{"compound": "cubic AlNi₇", "space_group": "Fm3̄m, No. 225", "method": "r²SCAN", "volume of the unit cell [Å³]": 344.0, "number of atoms in the cell": 32, "volume per atom [Å³]": 10.75}
{"compound": "orthorhombic Al₂PAs", "space_group": "Pmc2₁, No. 26", "method": "GGA-PBEsol", "unit-cell volume [Å³]": 172.8, "number of formula units Z": 2}